DFT results

Si: silicon with 1 As and 1 C added, and 3 Si removed, structure 48d9d9 was studied in PBEsol, where its relative energy (starting structure = 0) equals -0.46 eV.

SiO2: α-quartz with 1 B, 1 Na and 1 H added, and 1 O removed, in charge state +2, structure d99497 was studied in PBEsol, where its relative energy (starting structure = 0) equals -3.07 eV.

MoS2: monolayer MoS2 with 3 Mo removed, structure fb94e3 was studied in DFT-r2SCAN, where its relative energy (starting structure = 0) equals 0.43 eV.

HfO2: the (−111) surface of monoclinic HfO2 with 1 N and 3 H added, and 2 O removed, structure 18f61e was studied in PBEsol, where its relative energy (starting structure = 0) equals -1.31 eV.

Within DFT-r2SCAN, GaN: GaN with 1 C and 3 F added, in charge state −1, structure 139cd3 is found to have a relative energy (starting structure = 0) of -2.64 eV.

Within PBEsol, Al2O3: α-Al2O3 with 1 Al and 1 H added, in charge state +2, structure 7f0375 is found to have a relative energy (starting structure = 0) of -2.82 eV.

Within PBEsol, MgO: MgO with 1 C, 1 O and 3 H added, and 1 Mg removed, in charge state +1, structure af3451 is found to have a relative energy (starting structure = 0) of 0.29 eV.

SiC: 4H-SiC with 4 C and 1 H added, structure 4216fd was studied in PBEsol, where its relative energy (starting structure = 0) equals -0.28 eV.

WS2: monolayer WS2 with 3 S removed, structure dc4d03 was studied in PBEsol, where its relative energy (starting structure = 0) equals 0.22 eV.